First-principles data

Within r2SCAN+rVV10, MnMg2Te3 in Cc (at a temperature of 300 K) is found to have a phonon frequency below which 50% of the heat is carried for a grain size of 100 nm of 42 cm-1 and a phonon frequency below which 90% of the heat is carried for a grain size of 100 nm of 81 cm-1.
TlCrO4F in C2/m was studied in r2SCAN shifted to the HSE06 gap, where its absorption threshold for vertical transitions at α = 1 μm⁻¹ equals 3.40 eV, its calculated excess of the optical onset over the energy gap equals 0.19 eV, its absorption threshold for vertical transitions at α = 10 μm⁻¹ equals 3.57 eV, its direct absorption coefficient at 589 nm equals 0.00 per μm and its photovoltaic efficiency limit of a 0.5 μm film from direct optical transitions equals 1.6 %.
CsSe2 in C2/c was studied in r2SCAN+rVV10, where its spectral reflectance R(λ) at 450 nm equals 21 %, its spectral reflectance R(λ) at 550 nm equals 25 %, its spectral reflectance R(λ) at 633 nm equals 23 % and its spectral reflectance R(λ) at 650 nm equals 22 %.
Within SG4, Al2B3As3Sb2 in Imm2 is found to have a DOS near EF (about ±0.2 eV) of 0.123 states/eV per atom.
GaPtCoMn in F-43m was studied in r²SCAN (remark: doubtful: it includes the strain energy of another functional's geometry), where its formation energy equals -0.55 eV/atom.
Within r²SCAN, AgBSe2 in I-42d is found to have a calculated density of 6.01 g/cm^3, an energy relative to the most stable decomposition products of 54 meV/atom and an E_coh per atom of 3.66 eV/atom.
Li on Cd's site in MgCd3Te4 in Amm2 (site 4e at 0.5 0.25 0.25, in the growth that favours it most) was studied in r2SCAN+rVV10 with HSE06 band edges, where its formation energy with the Fermi level at midgap equals 0.22 eV.
V5Ta in P-3m1 was studied in r²SCAN, where its DOS near EF (about ±0.2 eV) equals 1.563 states/eV per atom.
Within r²SCAN, Ba2PdSn6 in P-3m1 is found to have an unscreened free-electron (Drude) plasma energy of 3.80 eV, a lowest principal unscreened plasma frequency of 3.23 eV, a lowest plasmon energy ħω_pl of 11.46 eV, a localized surface plasmon resonance quality factor −ε1/ε2 at 633 nm of 0.16, a fraction of incident sunlight absorbed by an opaque specimen of 39 % and a daylight transmittance of a 10 nm film of 23 %.
A (001) slab of CuLa2Sb4 in P-4m2 was studied in r2SCAN+rVV10, where its specific surface energy equals 0.96 J m-2.
PtLi2PoO6 in Pnn2 was studied in r²SCAN, where its me* (DOS) equals 0.69 mₑ, its effective density of states at the conduction band edge at 300 K equals 1.4e+19 cm^-3, its splitting between the lowest and second-lowest conduction bands equals 0.92 eV, its effective mass of a hole (m*h) equals 2.4 mₑ, its mdh* equals 3.8 mₑ and its effective density of states in the valence band at 300 K equals 1.9e+20 cm^-3.
Within HSE, SnHg2Cd2S5 in Imm2 is found to have a calculated Eg of 0.90 eV.
Ca2Zn2Al in Immm was studied in LDA, where its cell volume per atom equals 21.4 Å3/atom.
C3H4N4Na2O7 in C2/c was studied in r2SCAN+rVV10, where its convex hull distance ΔE_hull equals 461 meV/atom, its E_coh per atom equals 4.39 eV/atom and its calculated density equals 2.06 g/cm^3.
LiBe5NOF12 in P1 was studied in HSE, where its calculated Eg equals 4.68 eV.
Within r2SCAN with HSE06 band edges, a Si vacancy defect in calcium titanium silicate in C2/c (at the defect's most favorable μ limit) (remark: further charges may be stable) is found to have a formation energy with the Fermi level at midgap of 4.40 eV.
Holes in Tl2PbCr2O8 in R-3m was studied in r2SCAN with spin–orbit coupling, where its Seebeck coefficient at 600 K and a carrier concentration of 1e+18 cm⁻³ equals 772 uV/K, its Seebeck coefficient at 600 K and a carrier concentration of 1e+19 cm⁻³ equals 574 uV/K, its Seebeck coefficient at 600 K and a carrier concentration of 1e+20 cm⁻³ equals 375 uV/K and its Seebeck coefficient at 600 K and a carrier concentration of 1e+21 cm⁻³ equals 176 uV/K.
YPm2Tl3Se6 in C2/m was studied in r2SCAN+rVV10, where its average net Bader charge per Tl atom equals 0.57 e, its average net Bader charge per Pm atom equals 1.86 e, its average net Bader charge per Y atom equals 1.95 e and its average net Bader charge per Se atom equals -1.23 e.
CaSiN2 in Pna21 was studied in r²SCAN, where its ΔE(VB1–VB2) equals 0.32 eV.
Within r2SCAN+rVV10, ZnSi2O5 in P2/c is found to have an energy gain on self-trapping of an excess electron of 0.25 eV, a self-trapped electron level depth of 2.32 eV and an energy level below the CBM of an electron self-trapped on Zn of 2.32 eV.
Within r2SCAN with spin–orbit coupling, hole carriers in C6H3CsN2O6 in P-1 (remark: The holes are so heavy that they may hop rather than move in bands, which the calculation assumes) is found to have a Seebeck coefficient at 300 K and a carrier concentration of 1e+18 cm⁻³ of 681 uV/K, a Seebeck coefficient at 300 K and a carrier concentration of 1e+19 cm⁻³ of 483 uV/K, a Seebeck coefficient at 300 K and a carrier concentration of 1e+20 cm⁻³ of 286 uV/K and a Seebeck coefficient at 300 K and a carrier concentration of 1e+21 cm⁻³ of 97 uV/K.
Within r²SCAN, La4Pt2In in Pbam is found to have a main component Vzz of the EFG tensor at In of -9.61 ×10²¹ V/m², a modulus of the indium nuclear quadrupole coupling e²Qq/h of 179 MHz and an In NQR frequency ν_NQR (highest line) of 29.6 MHz.
Pu2CaBa3O9 in P-3m1 was studied in r²SCAN, where its net magnetic moment μ equals 0.00 μB/atom.
PdCoFe10 in C2/m (uniaxially strained by -1% along [010]) was studied in r2SCAN+rVV10, where its calculated Eg equals 0.00 eV.
RuCo in Pmma (at a temperature of 600 K) was studied in r²SCAN (remark: metallic, and in good metals electrons carry most of the heat; the lattice part leaves out scattering by electrons, so may be too high), where its lattice thermal conductivity equals 9.2 W/m-K, its monoisotopic lattice thermal conductivity equals 9.6 W/m-K, its polycrystalline lattice thermal conductivity (100 nm grain size) equals 7.9 W/m-K, its thermal diffusivity of the lattice equals 2.8 mm²/s, its constant-volume heat capacity equals 3.35 MJ/(m³ K) and its heat-capacity-weighted mean anharmonic linewidth relative to frequency (%) equals 1.2.
Within r²SCAN, Sc2IrPd in P4/mmm is found to have a formation energy of -1.03 eV/atom.
RbSmCdSe3 in Cmcm was studied in r2SCAN+rVV10, where its electron effective mass m* equals 0.33 mₑ.
Within r2SCAN+U, Pt2CoK2O6 in C2/m is found to have a me* (DOS) of 3.3 mₑ, an effective density of states at the conduction band edge at 300 K of 1.5e+20 cm^-3, an energy separation to the next conduction band of the same spin of 0.48 eV, an E_CBM(opposite spin) − E_CBM of 0.00 eV, an effective mass of a hole (m*h) of 9.0 mₑ and a mdh* of 8.1 mₑ.
Within r²SCAN, a film of crystalline Hf3Mo on ZrO2, with 7 O/nm² at the interface (remark: a learned potential made the glass) is found to have a separated-electrode WF of 3.804 eV and a work per unit area to separate the interface without relaxation of 3.420 J m-2.
Within rVV10, AgCOBr in Pmn21 is found to have a wavenumber of the lowest-lying optical phonon at the Brillouin zone centre (negative if imaginary) of 32.64 cm-1.
TbPbCsCl6 in P312 was studied in r2SCAN+rVV10, where its me* (DOS) equals 3.8 mₑ, its effective density of states at the conduction band edge at 300 K equals 1.8e+20 cm^-3, its splitting between the lowest and second-lowest conduction bands equals 0.06 eV, its effective mass of a hole (m*h) equals 7.7 mₑ, its mdh* equals 8.0 mₑ and its effective density of states in the valence band at 300 K equals 5.6e+20 cm^-3.
Within r²SCAN, Ga2MgSc3 in P4/mmm is found to have a scandium 3d density of states at the Fermi energy per eV per scandium atom of 0.88, a gallium 4s density of states at the Fermi energy per eV per gallium atom of 0.006 and a gallium 4p density of states at the Fermi energy per eV per gallium atom of 0.16.